| Formula | Space group | Theory | Result |
|---|---|---|---|
| orthorhombic HfPd₅ | Cmmm | DFT-r2SCAN | unit-cell volume (Z = 2) 186.7 Å³; volume per atom 15.56 Å³ |
| orthorhombic HgZn₂Te₃ | Imm2 | DFT-HSE06 | unit cell volume 371.4 Å³; number of formula units Z 2 |
| LaYTa2O8 | C2 | MACE-MPA-0 (machine-learned potential) | cell volume V (24 atoms) 320.3 Å³ |
| rhombohedral PdCu₂Sn₄ | R3̄m | BEEF-vdW | unit cell volume (hexagonal axes, 21 atoms) 457.7 Å³ |
| tetragonal ordered Ba₀.₅Sr₀.₅WO₄ | I4̄ | r2SCAN-L | volume of the unit cell 378.8 Å³; number of atoms in the cell 24 |
| TiWAl4 | Amm2 | DFT-PBE | unit cell volume 188.0 Å³; number of atoms in the cell 12; volume per atom 15.67 Å³ |
| hcp Ho | - | PBE+D3 | cell volume (2 atoms) 60.14 Å³ |
| trigonal Sc₂GaN₃ | P3̄m1 | DFT (LDA) | volume of the unit cell (Z = 1) 61.76 Å³ |